Computed values

Task: estimate the r2SCAN+rVV10 result for R-3m SrCN2(01-12) on P4mm PbTiO3(100).
Answer: W_sep 1.42 J m-2, smallest cross-interface atomic separation 2.11 Å and interface dipole potential step ΔV -0.87 eV

Task: estimate the r2SCAN+rVV10 result for Fm-3m CaF2(110) on Ia-3 Gd2O3(110).
Answer: W_sep 2.02 J m-2, smallest cross-interface atomic separation 2.22 Å and interface dipole potential step ΔV 0.06 eV

Task: estimate the r2SCAN+rVV10 result for an YB₁₂(110)/InGaSb₂(100) [zincblende (110)] stack (remark: this method failed a lab check: work of separation).
Answer: W_sep 1.55 J m-2

Task: estimate the r2SCAN+rVV10 result for Fd-3m ScNi2(100) on Pnma Mg2SiO4(010) (remark: this method failed a lab check: work of separation).
Answer: W_sep 2.20 J m-2